Calculations on Mg2PdAu (P4/mmm) with DFT (r2SCAN) yield an electrons per atom (filled shells, Pd 4d) of 9.7, a band centre from the Fermi level (filled shells, Pd 4d) of -3.11 eV, an electrons per atom (filled shells, Au 5d) of 9.8 and a band centre from the Fermi level (filled shells, Au 5d) of -5.14 eV.

With DFT (r2SCAN), we obtain for GaAgAu<sub>2</sub> (P4/mmm) an electrons per atom (filled shells, Au 5d) of 9.7, a band centre from the Fermi level (filled shells, Au 5d) of -4.93 eV, an electrons per atom (filled shells, Ag 4d) of 9.9, a band centre from the Fermi level (filled shells, Ag 4d) of -4.60 eV, an electrons per atom (filled shells, Ga 4s) of 1.3 and a band centre from the Fermi level (filled shells, Ga 4s) of -6.82 eV.

With r²SCAN+rVV10, we obtain for monoclinic vanadium ditelluride an electrons per atom (filled shells, V 3d) of 3.9, a band centre from the Fermi level (filled shells, V 3d) of -1.56 eV, an electrons per atom (filled shells, Te 5s) of 1.9, a band centre from the Fermi level (filled shells, Te 5s) of -11.03 eV, an electrons per atom (filled shells, Te 5p) of 4.3 and a band centre from the Fermi level (filled shells, Te 5p) of -2.68 eV.

With DFT (r2SCAN), we obtain for Sn<sub>2</sub>V<sub>6</sub>C (P-62m) an electrons per atom (filled shells, C 2p) of 3.4 and a band centre from the Fermi level (filled shells, C 2p) of -4.73 eV.

With DFT (r2SCAN), we obtain for Ba6Ru2ON6 (R-3) an electrons per atom (filled shells, N 2p) of 4.2 and a band centre from the Fermi level (filled shells, N 2p) of -3.10 eV.

With DFT (r2SCAN), we obtain for GaIn<sub>6</sub>Ag<sub>10</sub> (P-31m) an electrons per atom (filled shells, Ag 4d) of 9.8, a band centre from the Fermi level (filled shells, Ag 4d) of -5.33 eV, an electrons per atom (filled shells, In 5s) of 1.3, a band centre from the Fermi level (filled shells, In 5s) of -5.98 eV, an electrons per atom (filled shells, In 5p) of 2.4 and a band centre from the Fermi level (filled shells, In 5p) of -3.59 eV.

Calculations on Ga<sub>2</sub>FeBa<sub>4</sub>S<sub>6</sub>F<sub>4</sub> (Pnma) with DFT (r2SCAN) yield an electrons per atom (filled shells, Ga 4p) of 1.2, a band centre from the valence band top (filled shells, Ga 4p) of -4.07 eV, an electrons per atom (filled shells, S 3p) of 4.9, a band centre from the valence band top (filled shells, S 3p) of -2.80 eV, an electrons per atom (filled shells, F 2p) of 5.7 and a band centre from the valence band top (filled shells, F 2p) of -5.06 eV.

With DFT (r2SCAN), we obtain for Ga<sub>3</sub>Au<sub>9</sub>Ca<sub>2</sub> (C222) an electrons per atom (filled shells, Au 5d) of 9.7, a band centre from the Fermi level (filled shells, Au 5d) of -4.83 eV, an electrons per atom (filled shells, Ga 4s) of 1.3, a band centre from the Fermi level (filled shells, Ga 4s) of -6.84 eV, an electrons per atom (filled shells, Ga 4p) of 2.5 and a band centre from the Fermi level (filled shells, Ga 4p) of -4.28 eV.